{"compound": "Zr4TiAg", "space_group": "P4/mmm", "method": "PBEsol+DMFT", "Sommerfeld coefficient γ [mJ/(mol K²)]": 22.878}
{"compound": "MgTi2Ir5B2", "space_group": "P4/mbm", "method": "DFT-r2SCAN", "convex hull distance ΔE_hull [meV per atom]": 76, "cohesion energy [eV atom⁻¹]": 6.63, "DOS at E_F [per eV per atom]": 0.17, "γ_band [mJ/(mol K²)]": 3.9, "density [g/cm^3]": 14.14, "SOC-corrected formation energy [eV atom⁻¹]": -0.706}
{"compound": "CoNi3Se4", "space_group": "P-43m", "system": "under biaxial strain of -0.5% in the (110) plane", "method": "PBEsol+DMFT", "Sommerfeld coefficient γ [mJ/(mol K²)]": 29.952}
{"compound": "CsCuHfS3", "space_group": "Cmcm", "method": "r2SCAN, harmonic", "ratio of the frequencies just above and just below the lowest phonon gap in r2SCAN (1 for a gapless spectrum)": 1, "r2SCAN ZPE [meV per atom]": 32.5, "vibrational entropy S_vib at 298 K (r2SCAN) [J/(mol K)]": 211.2}